Q: What does DFT (r2SCAN) give for wurtz-stannite Ag2CdSiS4?
A: The energy cost of the most favourable interchange of two atoms of different species is 0.22 eV.

Task: estimate the DFT (r2SCAN) result for CoGaAl2 (space group Cmcm).
Answer: energy cost of the most favourable interchange of two atoms of different species -0.15 eV

Task: estimate the DFT (r2SCAN) result for Ru3Si (space group P4/mmm).
Answer: energy cost of the most favourable interchange of two atoms of different species 1.76 eV

Task: estimate the DFT (r2SCAN) result for hexagonal Mn3Fe3Si2P (space group P-62m) (elements: metals).
Answer: energy cost of the most favourable interchange of two atoms of different species 0.52 eV

Task: estimate the r2SCAN+U result for Mn2InSbO6 (space group R3) (elements: metals).
Answer: energy cost of the most favourable interchange of two atoms of different species 0.01 eV

Task: estimate the DFT (r2SCAN) result for tetragonal SmRh2Ge2 (space group I4/mmm) (elements: metals).
Answer: energy cost of the most favourable interchange of two atoms of different species 2.61 eV

Task: estimate the DFT (r2SCAN) result for ThSi2-type YSi2 (remark: another defect is cheaper).
Answer: energy cost of the most favourable interchange of two atoms of different species 4.33 eV

Q: What does DFT (r2SCAN) give for B20 RhSi?
A: The energy cost of the most favourable interchange of two atoms of different species is 3.67 eV.